According to r2SCAN meta-GGA, BeLaSi in No. 187 has a total magnetic moment of 0.74 μB/formula unit. At the HSE06 hybrid DFT level, Zn12Cr in No. 204 (remark: not the ground state) shows a net magnetic moment of 4.00 μB/formula unit. At the r²SCAN+rVV10 level, RhLi2As in No. 216 shows a magnetic moment of 0.00 μB per formula unit. At the GGA-PBE level, Sn2Ni2Pd in No. 51 shows a total spin moment of 0.00 μB per formula unit.